First-principles data

C10H8CoN2O6V2 in #2 / r2SCAN+rVV10 / energy above the convex hull 177 meV/atom / cohesive energy Ec 5.42 eV atom⁻¹ / crystal density 2.16 g/cc
chalcopyrite MgSnP2 / r²SCAN / energy above the convex hull 0.0 meV/atom / cohesive energy Ec 3.35 eV atom⁻¹ / crystal density 3.40 g/cc / E_form (SOC) -0.413 eV atom⁻¹
Gd3BiO4Br4 in #38 / r2SCAN+rVV10 / energy above the convex hull 0.0 meV/atom / cohesive energy Ec 5.47 eV atom⁻¹ / crystal density 7.20 g/cc / E_form (SOC) -2.700 eV atom⁻¹
CsHgSnS3 in #12 / r2SCAN+rVV10 / energy above the convex hull 73 meV/atom / cohesive energy Ec 3.05 eV atom⁻¹ / crystal density 4.94 g/cc / E_form (SOC) -0.685 eV atom⁻¹
AcUPO2 in #63 / r²SCAN / energy above the convex hull 0.0 meV/atom / cohesive energy Ec 6.56 eV atom⁻¹ / crystal density 9.08 g/cc / E_form (SOC) -2.966 eV atom⁻¹
Ca2PbZrO6 in #146 / r²SCAN / energy above the convex hull 25 meV/atom / cohesive energy Ec 5.73 eV atom⁻¹ / crystal density 5.77 g/cc / E_form (SOC) -2.729 eV atom⁻¹
RbZn4SbO7 in #186 / r²SCAN / energy above the convex hull 0.0 meV/atom / cohesive energy Ec 3.93 eV atom⁻¹ / crystal density 5.89 g/cc / E_form (SOC) -1.694 eV atom⁻¹
CsBeUSe3 in #63 / r2SCAN+rVV10 / energy above the convex hull 53 meV/atom / cohesive energy Ec 4.47 eV atom⁻¹ / crystal density 5.66 g/cc / E_form (SOC) -1.324 eV atom⁻¹